Simulation summary

Within r²SCAN+SOC, n-type conduction in SnIn$_2$S (I$\bar{4}$2d) (remark: The undoped crystal's own electrons and holes change the coefficient by 10 μV/K or more up to 10¹⁸ per cm³ at 300 K, up to 10¹⁸ at 600 K and up to 10¹⁹ at 900 K, and the second set's often at heavier doping and lower temperature too. Those values hang on the gap, and on giving electrons and holes the same relaxation time. r2SCAN can close a real gap. HSE06 gives these bands a gap of 0.25 eV) is found to have a Seebeck coefficient at 300 K (doping 1e+18 per cm³) of -65 μV/K and a Seebeck coefficient at 300 K (doping 1e+19 per cm³) of -37 μV/K.
Hole carriers in Ruddlesden-Popper Zr$_3$Ba$_4$S$_{10}$ (I4/mmm) was studied in HSE06+SOC, where its Seebeck coefficient at 300 K (doping 1e+18 per cm³) equals 633 μV/K, its Seebeck coefficient at 300 K (doping 1e+19 per cm³) equals 437 μV/K, its Seebeck coefficient at 300 K (doping 1e+20 per cm³) equals 255 μV/K and its Seebeck coefficient at 300 K (doping 1e+21 per cm³) equals 97 μV/K.
N-type conduction in Bi$_2$Ba$_2$S$_5$ (C2/m) was studied in r²SCAN+SOC (remark: The undoped crystal's own electrons and holes change the coefficient by 10 μV/K or more up to 10¹⁸ per cm³ at 900 K, and the second set's often at heavier doping and lower temperature too. Those values hang on the gap, and on giving electrons and holes the same relaxation time. r2SCAN usually makes a gap too narrow. HSE06 gives these bands a gap of 1.28 eV), where its Seebeck coefficient at 300 K (doping 1e+18 per cm³) equals -465 μV/K, its Seebeck coefficient at 300 K (doping 1e+19 per cm³) equals -273 μV/K, its Seebeck coefficient at 300 K (doping 1e+20 per cm³) equals -124 μV/K and its Seebeck coefficient at 300 K (doping 1e+21 per cm³) equals -60 μV/K.
N-type conduction in Sn$_2$B$_2$O$_5$ (P1) was studied in r²SCAN+SOC, where its Seebeck coefficient at 300 K (doping 1e+18 per cm³) equals -541 μV/K, its Seebeck coefficient at 300 K (doping 1e+19 per cm³) equals -344 μV/K, its Seebeck coefficient at 300 K (doping 1e+20 per cm³) equals -162 μV/K and its Seebeck coefficient at 300 K (doping 1e+21 per cm³) equals -51 μV/K.